Calculated properties

SiAsSe glass (atomic ratio Si:As:Se = 11:6:83); r2SCAN+rVV10 (remark: a learned potential made the glass; this method failed its lab check; its conductivities tend to be low); Allen-Feldman thermal conductivity at 300 K 0.129 W/(m K); thermal diffusivity at 300 K 0.104 mm²/s
HgBaCsF6 [Imma]; r2SCAN+SOC; orbital moments (spins along a, Hg) 0.067 μB; orbital moments (spins along c, Hg) 0.076 μB